Simulation summary

| Compound | Symmetry | Case | measured | Functional | Remark | Result |
|---|---|---|---|---|---|---|
| cubic CoCuAl2 intermetallic | Fm-3m, no. 225 | - | - | PET-OMat-S (machine-learned potential) | - | lowest zone-center optical phonon frequency (negative if imaginary) 151.2 cm^-1 |
| monoclinic Cs5Co2O8 | C2/m, no. 12 | - | - | r2SCAN+U | - | crystallographic density D_x 4.37 g/cm3; decomposition energy (negative if stable) 43 meV/atom |
| rhombohedral NaSiP | R3m, no. 160 | - | - | DFT-PBE | - | net spin moment 0.00 μB/atom |
| triclinic manganese chromium hafnium nitride Mn2CrHf2N5 | P1, no. 1 | - | - | r2SCAN+rVV10 | - | maximum local magnetic moment 3.96 μB; saturation magnetisation μ_0M_s 0.00 T; E(lowest non-FM order) − E(FM) -97 meV per magnetic atom |
| 2H-tin disulfide | P-3m1, no. 164 | two-dimensional crystal, 2L | - | PBE+D3 | - | cleaving energy 0.34 J/m² |
| rhombohedral potassium tin tribromide (KSnBr3) | R3c, no. 161 | - | - | r2SCAN+rVV10 | - | crystallographic density D_x 3.64 g/cm3; decomposition energy (negative if stable) 37 meV/atom; cohesive energy per atom 3.04 eV/atom |
| hexagonal lithium scandium aluminum boride Li3Sc2Al2B2 | P-6m2, no. 187 | - | - | DFT-PBE | - | mean atomic volume 16.7 Å³ per atom |
| annealed Al-doped Ge (Al content 10^19.75 cm⁻³, growth temperature 900 °C, hydrogen pressure during growth 10^−1.5 bar, annealing temperature 725 °C) | - | - | - | VASP (PBEsol with hybrid band edges) | - | log10 hole carrier concentration (cm-3) 19.75; base-10 logarithm of the compensating charge per cubic centimeter 12.3; log₁₀ of the solubility C_sol in cm⁻³ 20.46; dopant supersaturation -0.425 eV |
| tetragonal potassium gold scandium iodide K2AuScI6 | P4/mmm, no. 123 | - | - | r2SCAN+rVV10 | - | net spin moment 0.00 μB/atom |
| hexagonal protactinium cobalt boride PaCo3B2 | P6/mmm, no. 191 | - | - | DFT-PBEsol | - | mean atomic volume 10.6 Å³ per atom |
| tetragonal tin lead selenide SnPbSe2 | P4/mmm, no. 123 | - | - | PET-OMAD-S (machine-learned potential) | - | mean atomic volume 27.4 Å³ per atom |
| Pb2BrCl3 | Pmc21 | - | - | r2SCAN+rVV10 | - | crystallographic density D_x 5.55 g/cm3; decomposition energy (negative if stable) 39 meV/atom; cohesive energy per atom 3.27 eV/atom |
| Zn-doped AlSb (10^20.62 cm⁻³) grown at 700 °C with an anion share of 0.75 | - | - | - | HSE (33% exact exchange) defect energies in mass action | in holes, at the solubility limit | log10 doping limit (cm⁻³) 20.00 |
| rutile magnesium fluoride | - | at p = 6 GPa | MgF2 (P42/mnm) at ambient pressure: bulk modulus 99.1 GPa | DFT-PBEsol | - | bulk modulus B 128 GPa |
| rhombohedral silver copper chromium chloride AgCu2CrCl6 | R-3, no. 148 | - | - | DFT-PBE | - | mean atomic volume 21.8 Å³ per atom |
| tetragonal Li3PO2F4 | I-42m, no. 121 | - | - | DFT-HSE06 | - | formation energy -2.78 eV/atom |